DFT results

Q: What does r2SCAN+U give for Np$_{2}$CaBa$_{3}$O$_{9}$ (space group C2)?
A: The minimum neptunium–oxygen bond distance d$_{min}$ is 2.03 angstrom, the minimum calcium–oxygen bond distance d$_{min}$ is 2.30 angstrom and the minimum barium–oxygen bond distance d$_{min}$ is 2.71 angstrom.

Q: What does r2SCAN meta-GGA give for InPd$_{4}$Hf$_{3}$ (space group P4/mmm)?
A: The theoretical band gap with SOC is 0.00 eV.

Task: estimate the r2SCAN+rVV10 result for FeAlSb (space group P3m1).
Answer: V/N 21.5 Å3/atom

Task: estimate the r2SCAN meta-GGA result for ZrSmF$_{7}$ (space group P2$_{1}$) (remark: signs depend on the cell's orientation).
Answer: frequency-doubling coefficient d$_{14}$ -0.06 pm/V, frequency-doubling coefficient d$_{22}$ 0.03 pm/V, frequency-doubling coefficient d$_{23}$ -0.02 pm/V and frequency-doubling coefficient d$_{16}$ -0.01 pm/V

Task: estimate the r2SCAN meta-GGA result for Zr$_{8}$Sc$_{2}$O$_{19}$ (space group P$\bar{4}$m2).
Answer: energy above the convex hull 77 meV per atom, cohesive energy of the solid 7.39 eV per atom and D$_{calc}$ 5.66 g cm⁻³

Task: estimate the HSE06+SOC result for GaCd$_{2}$AgSe$_{4}$ (space group I$\bar{4}$2m).
Answer: intrinsic charge-carrier density (n$_{i}$, 900 K) 4.3e+15 per cm³

Task: estimate the HSE06+SOC result for free carriers (electrons) in InSiP$_{3}$ (space group Pnma).
Answer: max. power factor/τ (T = 300 K) 12 ×10¹⁰ W/(m K² s), max. power factor/τ (T = 600 K) 34 ×10¹⁰ W/(m K² s) and max. power factor/τ (T = 900 K) 55 ×10¹⁰ W/(m K² s)

Task: estimate the r2SCAN+rVV10 result for Cu$_{5}$BO$_{3}$Se (space group C2/m).
Answer: D$_{calc}$ 5.49 g cm⁻³, formation energy with respect to competing phases 156 meV per atom and cohesive energy of the solid 4.62 eV per atom

Q: What does DFT-LDA give for Al-site In in AlGaMg$_{3}$N$_{4}$ (space group Cc) (1/4 substitution) (remark: doubtful: it includes the strain energy of another functional's geometry)?
A: The energy of substitution is 3.98 eV.

Q: What does HSE06 hybrid DFT give for a (01$\bar{1}$2)-oriented BaMnC$_{2}$O$_{6}$ surface (space group R$\bar{3}$) (outermost layer O, subsurface C, O, O and BaMn, from the bulk band edges)?
A: The E$_{vac}$ − E$_{CBM}$ is 1.90 eV.

Task: estimate the r2SCAN+rVV10 result for PbTlKSe$_{2}$ (space group C2/m).
Answer: energy above the convex hull 73 meV per atom, cohesive energy of the solid 3.10 eV per atom, D$_{calc}$ 6.09 g cm⁻³ and formation energy E$_{f}$ calculated with spin–orbit coupling (SOC) -0.693 eV per atom

Task: estimate the r2SCAN meta-GGA result for LaPdGe3 (space group I4mm).
Answer: density of electronic states at ε$_{F}$ 0.23 per eV per atom

Task: estimate the r2SCAN meta-GGA result for WSrBa$_{2}$O$_{6}$ (space group Pn$\bar{3}$).
Answer: avg. Bader vol. (Ba) 24.1 Å3, avg. Bader vol. (Sr) 15.2 Å3, avg. Bader vol. (W) 8.5 Å3 and avg. Bader vol. (O) 14.5 Å3

Task: estimate the r2SCAN meta-GGA result for Nb$_{3}$AsP$_{2}$ (space group P$\bar{6}$m2) (remark: doubtful).
Answer: ρ(300 K) 25.5 μΩ-cm

Q: What does r2SCAN+rVV10 give for NpTeCl (space group Pmmn)?
A: The maximum spin moment within an atomic sphere is 3.68 μ_B.

Task: estimate the PBEsol+U result for NiGdO$_{2}$ (space group C2/m).
Answer: high-frequency dielectric constant 4.99, vibrational part of the static dielectric constant 6.67, refr. index 2.23, birefringence 0.192, sub-bandgap reflectance 0.146 and clamped-ion polarisability 8.63 Å³ per formula unit